We ran r2SCAN on C₄MnSc₃ (Immm) and found that its highest zone-centre vibrational wavenumber excluding the longitudinal-optical (LO) shift is 1032 cm⁻¹.